Simulation summary

Within DFT-r2SCAN, Cu3NbO4 [I-42m] is found to have a nearest neighbours (Nb–O) of 1.89 Å and a nearest neighbours (Cu–O) of 2.04 Å.